We ran r²SCAN on Li₃AgLu₄Te₈ (space group #164) and found that its conventional cell volume is 445.1 Å³ and its number of atoms in the cell is 16.